Calculated properties

orthorhombic C1 Si1 Sn3 (space group #46), under 1 GPa pressure
functional: DFT-r2SCAN
largest C–ligand distance in the first coordination shell: 1.672 angstrom
ΔV/V: -1.253 %

triclinic C₆H₄F₄Br₂P₂ (space group #2), under 3 GPa pressure
functional: HSE06+D3
largest C–ligand distance in the first coordination shell: 1.341 angstrom
ΔV/V: -18.89 %